r2SCAN+rVV10 predicts that V2TeSe3 (P-6m2) has an energy above hull of 126 meV/atom, a cohesive energy of 4.13 eV/atom, a states at Fermi level of 0.11 per eV per atom, an unenhanced Sommerfeld coefficient of 1.56 mJ/(mol K²), a density of 5.90 g/cm³ and a formation energy with spin-orbit coupling of -0.715 eV/atom.
r²SCAN gives V3MoMn4 (Pmmm, #47) an energy above hull of 71 meV/atom, a cohesive energy of 4.17 eV/atom, a states at Fermi level of 0.72 per eV per atom, an unenhanced Sommerfeld coefficient of 13.52 mJ/(mol K²) and a density of 7.13 g/cm³.